DFT results

Er2NO (R-3m) / r2SCAN+SOC (remark: not the ground state) / net magnetic moment per formula unit: 5.49 μB
Ti4Ni7Ge6 (Im-3m) / PW91 / magnetic moment: 0.00 μB per formula unit
CaMg4Ag2 (P42/mnm) / r2SCAN / magnetic moment per formula unit: 0.00 μB
Zr3RhO (Cmcm) / PBEsol / net moment: 0.00 μB/formula unit
SmAsTe (Pnma) / r2SCAN (remark: 4f moments left out) / magnetic moment: 0.00 μB per formula unit
TaV2C3 (P-6m2) / PBEsol (remark: another spin order may be lower) / net magnetic moment per formula unit: 1.16 μB
CoMnP (P-62m) / PBEsol / magnetic moment per formula unit: 2.92 μB
Co3Ag (Pm-3m) / WC (remark: another spin order may be lower) / total spin moment: 5.26 μB/formula unit
VCrGe2 (P2_1) / r2SCAN / total magnetic moment: 0.00 μB/formula unit
Heusler Fe2VAl / PBEsol / magnetic moment: 0.00 μB per formula unit
TeClF5 (Cmcm) / r2SCAN+D4 / total spin moment: 0.00 μB/formula unit
Cu2O(SeO4) (C2/c) / r2SCAN / net moment per formula unit: 0.00 μB
BaSrPt2 (Pmmn) / r2SCAN+rVV10 / net moment per formula unit: 0.00 μB
HfTa2N4 (C2/m) / r2SCAN / total spin moment: 0.00 μB per formula unit
Eu2BiAs (R-3m) / r2SCAN / magnetic moment: 0.00 μB per formula unit
Rh2SbO6 (P4_2/mnm) / r2SCAN / net magnetic moment: 1.00 μB per formula unit
TeSe2O6 (P2_1) / r2SCAN+rVV10 / net moment: 0.00 μB/formula unit
Rb3Ac2PaTe6 (C2/m) / r2SCAN+rVV10 / total magnetic moment: 0.00 μB per formula unit
Zr2BS (P6_3/mmc) / PBEsol / net magnetic moment: 0.00 μB/formula unit
W3VS8 (P-6m2) / r2SCAN (remark: another spin order may be lower) / net moment: 0.91 μB per formula unit
TiAsO3 (C2) / r2SCAN+U+rVV10 / net moment per formula unit: 0.00 μB
CuAg5 (P4/mmm) / r2SCAN / total spin moment: 0.00 μB per formula unit
Nb2Tc2C3 (C2/m) / PBEsol / net moment: 0.00 μB per formula unit
Rb2NaTlCl4 (R-3m) / r2SCAN+rVV10 / magnetic moment: 0.00 μB/formula unit